Calculated properties

r2SCAN run on Zr3InH2 [Ama2] finished: formation energy from the elements = -0.44 eV per atom
r²SCAN+U run on monoclinic Ba2Mn(HPO4)2(H2PO4)2 [P21/c] finished: elastic constant C44 = 31.0 GPa, elastic constant C55 = 28.6 GPa, elastic constant C66 = 33.3 GPa, elastic constant C15 = -4.5 GPa, elastic constant C25 = -3.7 GPa, elastic constant C35 = 1.5 GPa